{"compound": "Nb2WMo4", "space_group": "Fmm2", "system": "+1.2% uniaxial strain along [010]", "method": "DFT (r2SCAN)", "calculated bandgap energy [eV]": 0.00}